Simulation summary

Bi2OS2 [Ibam], +1.5% shear strain between [100] and [001] | r²SCAN | strain energy -0.226 meV per atom | shear stress -0.032 GPa
ordered Cd$_{0.5}$Zn$_{0.5}$Te [Cm, No. 8] | r2SCAN+rVV10 shifted to the HSE06 gap | calculated onset–gap separation (E$_{onset}$ − E$_{gap}$) 0.09 eV | optical absorption edge at 10 μm⁻¹ (direct transitions only) 3.14 eV | direct absorption coefficient at 589 nm 2.7 per μm | limiting efficiency of a 0.5-micrometre-thick solar cell based on the direct absorption spectrum 23.1 %
tetragonal VPdAl2 [P4/mmm] | r²SCAN | dip position in the reflection spectrum 400 nm | minimum reflectance of the dip 47 %
olivine-type Mg2SiS4 [Pnma] | r2SCAN+rVV10 | incompressibility 62 GPa
La$_2$Pd$_3$ [Immm, No. 71] | r²SCAN (remark: without LO-TO splitting) | top zone-centre optical mode 188 cm⁻¹
SrMg2CrN4 [Pmn21] | r²SCAN | stiffness coefficient c$_{44}$ 30.3 GPa | stiffness coefficient c$_{55}$ 66.1 GPa | stiffness coefficient c$_{66}$ 67.2 GPa
AuGaO$_2$ [R$\bar{3}$m, No. 166] | r²SCAN | rms vibrational amplitude of gold in the c direction at 298 K 0.067 Å | 298 K rms displacement ⟨u_⊥c²⟩^(1/2) of gold atoms 0.080 Å | rms vibrational amplitude of gallium in the c direction at 298 K 0.077 Å | 298 K rms displacement ⟨u_⊥c²⟩^(1/2) of gallium atoms 0.061 Å | rms vibrational amplitude of oxygen in the c direction at 298 K 0.072 Å | 298 K rms displacement ⟨u_⊥c²⟩^(1/2) of oxygen atoms 0.072 Å
amorphous hafnium titanium tantalum oxide (Hf$_{0.8}$Ti$_{0.13}$Ta$_{0.07}$O$_{2.035}$) | r2SCAN with HSE06's shift (remark: a learned potential made the glass) | calculated Tauc gap 4.228 eV | refractive index at 633 nm 2.141
V8N [P42/mnm], at 300 K | r²SCAN (remark: metallic, and in good metals electrons carry most of the heat; the lattice part leaves out scattering by electrons, so may be too high) | single-grain lattice thermal conductivity κ$_l$ (a axis, 100 nm grain) 17 W/(m·K) | lattice thermal conductivity along the b axis within a single 100 nm grain 17 W/(m·K) | c-axis lattice thermal conductivity of a single 100 nm grain 39 W/(m·K)
MgInF5 [C2/c], holes | r2SCAN with spin–orbit coupling (remark: The holes are so heavy that they may hop rather than move in bands, which the calculation assumes) | thermopower at 900 K for a doping level of 1e+18 cm⁻³ 891 μV K⁻¹ | thermopower at 900 K for a doping level of 1e+19 cm⁻³ 692 μV K⁻¹ | thermopower at 900 K for a doping level of 1e+20 cm⁻³ 494 μV K⁻¹ | thermopower at 900 K for a doping level of 1e+21 cm⁻³ 297 μV K⁻¹
Cu$_3$Zn [Pm$\bar{3}$m, No. 221] | r²SCAN | dip position in the reflection spectrum 420 nm | minimum reflectance of the dip 43 %
HfSe$_2$ [P$\bar{3}$m1, No. 164] | DD-r2SCANH with spin-orbit coupling | smallest vertical gap relative to the band gap E$_g$, both from DD-r2SCANH 1.08 eV
ZrTi$_6$Ge$_4$ [R$\bar{3}$m, No. 166] | r²SCAN | ρλ along the worst axis 70.3 ×10⁻¹⁶ Ω m² | degree of spin polarization of the current -5 %
KSrCrO$_4$ [Pnma, No. 62] | r2SCAN+U (remark: elastically unstable) | stiffness coefficient c$_{11}$ 125 GPa | stiffness coefficient c$_{12}$ 35.0 GPa | stiffness coefficient c$_{13}$ 36.7 GPa | stiffness coefficient c$_{22}$ 93.5 GPa | stiffness coefficient c$_{23}$ 36.3 GPa | stiffness coefficient c$_{33}$ 120 GPa
tetragonal Ba$_2$ZnN$_2$(001)/tetragonal SnO$_2$(100), fit 3 | r2SCAN+rVV10 | work of separation 1.09 J/m2 | shortest distance across the interface 2.62 Å | potential step due to the interface dipole -4.12 eV
La2HfRh4Ge3 [P-4m2] | r²SCAN (remark: metallic, and in good metals electrons carry most of the heat) | B/G ratio 3.00 | speed of longitudinal sound waves 4.59 km s⁻¹ | transverse speed of sound 2.21 km s⁻¹ | Debye-averaged speed of sound 2.48 km s⁻¹ | T$_D$ 276 K | minimum lattice thermal conductivity κ$_{min}$ 0.70 W/(m·K)